## moganite (SiO2)
DFT-r2SCAN results
unit cell volume: 455.4 Å³
number of formula units Z: 12

## LiF·2H2O (I-42d)
r²SCAN+rVV10 results
volume of the unit cell (32 atoms): 272.0 Å³

## CdThF6 (Cmmm)
DFT-r2SCAN results
cell volume V (32 atoms): 400.3 Å³
volume per atom: 12.51 Å³

## CeCr2Al20 (Fd-3m)
DFT-r2SCAN results
unit-cell volume: 2972 Å³
number of formula units Z: 8
volume per atom: 16.15 Å³